Calculated properties

When orthorhombic AlGaNP [Pmn2₁] is calculated with PBEsol+D4, the unit-cell volume is 118.9 Å³ and the number of formula units Z is 2. When tetragonal Cu₃Mg₄Pd [P4/mmm] is calculated with DFT (r2SCAN), the volume of the unit cell is 122.8 Å³ and the number of atoms in the cell is 8. When NbFeCoSi [F-43m] is calculated with MACE-MPA-0 (machine-learned potential), the unit cell volume is 194.4 Å³ and the number of atoms in the cell is 16. We ran BLYP on AlB2-type B₂W and found that its unit-cell volume (3 atoms) is 27.58 Å³.